DFT results

- hcp Cd: PBEsol (remark: doubtful: the k-mesh, or the interpolation on it, may be too coarse) unit cell volume 41.49 Å³, number of atoms in the cell 2
- Cr6Se2S7 [Cc]: r²SCAN+rVV10 unit-cell volume (60 atoms) 1055 Å³
- chromium iron arsenide (CrFe3As3) [C2/m]: r²SCAN+rVV10 volume of the conventional unit cell (28 atoms) 413.0 Å³, volume per atom 14.75 Å³
- zirconium osmium phosphide (ZrOsP) [P-62m]: r2SCAN cell volume V 138.1 Å³, number of formula units Z 3